DFT results

Q: What does r2SCAN give for the tantalum niobium nitride Ta2NbN3 (space group P-62m, No. 189)?
A: The cell volume (6 atoms) is 68.22 Å³ and the volume per atom is 11.37 Å³.